B2 TiCo (Pm-3m) was studied in r²SCAN, where its energy above hull (E_hull) equals 0.0 meV per atom, its cohesive energy E_c equals 5.11 eV per atom, its D(E_F) equals 0.58 per eV per atom, its unrenormalised electronic heat capacity coefficient equals 2.72 mJ/(mol K²) and its ρ_calc equals 6.65 g/cm³.

hexagonal Sc4InSnN2 (P-6m2) was studied in r²SCAN, where its energy above hull (E_hull) equals 40 meV per atom, its cohesive energy E_c equals 5.29 eV per atom, its D(E_F) equals 0.45 per eV per atom, its unrenormalised electronic heat capacity coefficient equals 8.40 mJ/(mol K²), its ρ_calc equals 5.38 g/cm³ and its formation energy with SOC equals -1.372 eV per atom.

Within r2SCAN+U, Ba4Y2Cu5FeO14 (Cmmm) is found to have an energy above hull (E_hull) of 31 meV per atom, a D(E_F) of 0.17 per eV per atom, an unrenormalised electronic heat capacity coefficient of 10.4 mJ/(mol K²) and a ρ_calc of 6.32 g/cm³.

Within r²SCAN, Mo2NiP (C2/m) is found to have an energy above hull (E_hull) of 19 meV per atom, a cohesive energy E_c of 5.24 eV per atom, a D(E_F) of 0.61 per eV per atom, an unrenormalised electronic heat capacity coefficient of 5.76 mJ/(mol K²) and a ρ_calc of 8.97 g/cm³.

Within r²SCAN, orthorhombic Sr3Ni4Si4 (Immm) is found to have an energy above hull (E_hull) of 94 meV per atom, a cohesive energy E_c of 4.35 eV per atom, a D(E_F) of 0.54 per eV per atom, an unrenormalised electronic heat capacity coefficient of 14.0 mJ/(mol K²) and a ρ_calc of 4.89 g/cm³.

orthorhombic Ti3C2N (Immm) was studied in r²SCAN, where its energy above hull (E_hull) equals 0.0 meV per atom, its cohesive energy E_c equals 7.02 eV per atom, its D(E_F) equals 0.25 per eV per atom, its unrenormalised electronic heat capacity coefficient equals 3.54 mJ/(mol K²) and its ρ_calc equals 5.08 g/cm³.

Within r²SCAN, tetragonal Mg3Zr (P4/mmm) is found to have an energy above hull (E_hull) of 13 meV per atom, a cohesive energy E_c of 2.70 eV per atom, a D(E_F) of 0.52 per eV per atom, an unrenormalised electronic heat capacity coefficient of 4.92 mJ/(mol K²) and a ρ_calc of 3.07 g/cm³.

cubic ScBe13 (Fm-3c) was studied in r²SCAN, where its energy above hull (E_hull) equals 0.0 meV per atom, its cohesive energy E_c equals 3.99 eV per atom, its D(E_F) equals 0.20 per eV per atom, its unrenormalised electronic heat capacity coefficient equals 6.7 mJ/(mol K²) and its ρ_calc equals 2.13 g/cm³. In the lab, ScBe13 (Fm-3c) shows a density of 2.088 g/cm³ (X-ray density).

tetragonal YAu2Al2 (I4/mmm) was studied in r²SCAN, where its energy above hull (E_hull) equals 11 meV per atom, its cohesive energy E_c equals 4.41 eV per atom, its D(E_F) equals 0.43 per eV per atom, its unrenormalised electronic heat capacity coefficient equals 5.10 mJ/(mol K²), its ρ_calc equals 9.07 g/cm³ and its formation energy with SOC equals -0.818 eV per atom.

Within r2SCAN+U, monoclinic Rb2Cu3CrF12 (C2/m) is found to have an energy above hull (E_hull) of 6 meV per atom, a D(E_F) of 0.20 per eV per atom, an unrenormalised electronic heat capacity coefficient of 8.5 mJ/(mol K²) and a ρ_calc of 4.04 g/cm³.

tetragonal SrRuZnGa2 (P4/mmm) was studied in r²SCAN, where its energy above hull (E_hull) equals 0.0 meV per atom, its cohesive energy E_c equals 3.46 eV per atom, its D(E_F) equals 0.29 per eV per atom, its unrenormalised electronic heat capacity coefficient equals 3.45 mJ/(mol K²) and its ρ_calc equals 5.95 g/cm³.

CaMg9Al3 (C2/m) was studied in r²SCAN, where its energy above hull (E_hull) equals 35 meV per atom, its cohesive energy E_c equals 2.23 eV per atom, its D(E_F) equals 0.40 per eV per atom, its unrenormalised electronic heat capacity coefficient equals 12.2 mJ/(mol K²) and its ρ_calc equals 1.96 g/cm³.

Sr3Cu2Al7 (R-3m) was studied in r²SCAN, where its energy above hull (E_hull) equals 26 meV per atom, its cohesive energy E_c equals 3.49 eV per atom, its D(E_F) equals 0.39 per eV per atom, its unrenormalised electronic heat capacity coefficient equals 11.0 mJ/(mol K²) and its ρ_calc equals 3.86 g/cm³.

orthorhombic YbOsB4 (Pbam) was studied in r²SCAN, where its energy above hull (E_hull) equals 0.0 meV per atom, its cohesive energy E_c equals 6.40 eV per atom, its D(E_F) equals 0.38 per eV per atom, its unrenormalised electronic heat capacity coefficient equals 5.34 mJ/(mol K²), its ρ_calc equals 11.29 g/cm³ and its formation energy with SOC equals -0.587 eV per atom.

tetragonal In12GeBi3 (P4/mmm) was studied in r²SCAN, where its energy above hull (E_hull) equals 106 meV per atom, its cohesive energy E_c equals 2.40 eV per atom, its D(E_F) equals 0.49 per eV per atom, its unrenormalised electronic heat capacity coefficient equals 18.4 mJ/(mol K²), its ρ_calc equals 7.92 g/cm³ and its formation energy with SOC equals 0.071 eV per atom.

Within r2SCAN+rVV10, monoclinic Ag5AuTe6 (C2/m) is found to have an energy above hull (E_hull) of 53 meV per atom, a cohesive energy E_c of 2.92 eV per atom, a D(E_F) of 0.44 per eV per atom, an unrenormalised electronic heat capacity coefficient of 12.5 mJ/(mol K²), a ρ_calc of 8.55 g/cm³ and a formation energy with SOC of -0.024 eV per atom.